Calculations on AlBN2 [R3m] with PET-OMat-S (machine-learned potential) yield a unit cell volume (hexagonal axes, 12 atoms) of 100.1 Å³.

With DFT (r2SCAN), we obtain for PrHo3S6 [P21/m] a unit cell volume of 470.8 Å³, a number of atoms in the cell of 20 and a volume per atom of 23.54 Å³.